DFT results

1. CdHgO2 (P4/mmm, tetragonal): PBE unit cell volume 56.88 Å³, number of formula units Z 1, volume per atom 14.22 Å³
2. TiAs2O6Cl2 (P-3, trigonal): r²SCAN+D3(BJ) unit cell volume (Z = 1) 216.2 Å³